Calculated properties

## LaCu4In (space group F-43m)
DFT-PBEsol results
unit cell volume (Z = 4): 388.5 Å³

## Ba₂InNSr (space group P4/mmm, no. 123)
DFT-PBEsol results
unit cell volume: 157.4 Å³
number of atoms in the cell: 5
volume per atom: 31.49 Å³